Computed values

According to HSE06, K6Pd3Br4Cl8 (Amm2) has a theoretical band-gap energy of 2.54 eV.